DFT results

orthorhombic germanium(II) oxide (GeO) (Pmn2$_{1}$) | r2SCAN+rVV10 | average Bader volume of Ge 17.4 Å3 | average Bader volume of O 13.2 Å3
tetragonal Na$_{3}$Ba(O$_{2}$)$_{4}$ (I4/mmm) | DFT (r2SCAN) | average Bader volume of Na 8.4 Å3 | average Bader volume of Ba 24.1 Å3 | average Bader volume of O 14.9 Å3
orthorhombic Zr$_{3}$Zn$_{3}$Al (Imm2) | DFT (r2SCAN) | average Bader volume of Zr 17.3 Å3 | average Bader volume of Zn 20.3 Å3 | average Bader volume of Al 15.3 Å3
orthorhombic Y$_{3}$BSe$_{6}$ (Cmc2$_{1}$) | r2SCAN+rVV10 | average Bader volume of Y 15.4 Å3 | average Bader volume of B 7.2 Å3 | average Bader volume of Se 31.7 Å3